Q: What does DFT (r2SCAN) give for Hf2Al3Si2 [C2/m]?
A: The C44 is 89.8 GPa, the C55 is 67.3 GPa, the C66 is 73.8 GPa, the C15 is -23.4 GPa, the C25 is 19.8 GPa and the C35 is -10.0 GPa.

Q: What does r²SCAN+rVV10 give for 4H-NbSe2 [P-6m2]?
A: The C11 is 151 GPa, the C12 is 52.0 GPa, the C13 is 10.9 GPa, the C33 is 43.8 GPa and the C44 is 11.8 GPa.